Computed values

tetragonal ThGeSe [I4/mmm, tetragonal] was studied in MACE-MPA-0 (machine-learned potential), where its unit cell volume (Z = 4) equals 289.2 Å³.